Q: What does r²SCAN give for cubic CaYPdAg (space group F-43m, no. 216)?
A: The volume of the unit cell is 361.1 Å³ and the number of formula units Z is 4.

Task: estimate the r²SCAN result for tetragonal Y4MgAg (space group P4/mmm, no. 123).
Answer: cell volume V (Z = 1) 171.2 Å³

Q: What does GGA-PBEsol give for half-Heusler LiZnAs (space group F-43m)?
A: The volume of the unit cell is 203.5 Å³ and the number of atoms in the cell is 12.

Q: What does r2SCAN+rVV10 give for monoclinic In4GaBi3 (space group C2/m, no. 12)?
A: The volume of the conventional unit cell is 447.7 Å³ and the number of atoms in the cell is 16.